Rb2LaGdO4 (space group P-3m1)
functional: r²SCAN
magnetization M: 0.0 μB/atom

Ga2MnSSe3 (space group P1, No. 1)
functional: r²SCAN
magnetization M: 0.0 μB/atom

MnRh5Pt6 (space group Immm)
functional: r²SCAN
magnetization M: 0.0 μB/atom

HfTi5 (space group Immm, No. 71)
functional: r²SCAN
magnetization M: 0.0 μB/atom

FeNiPt6 (space group P4/mmm, No. 123)
functional: r²SCAN-L
magnetization M: 0.7 μB/atom

FeNi3Pt4(100) surface (space group I4/mmm, No. 139), t_film = 9.5 Å
functional: HSE
magnetization M: 1.1 μB/atom

Ti5Bi (space group Cmmm)
functional: r²SCAN
magnetization M: 0.0 μB/atom

F6SrV (space group R-3m, No. 166), (11-20) biaxial strain, ε = +2%
functional: r²SCANh
magnetization M: 0.1 μB/atom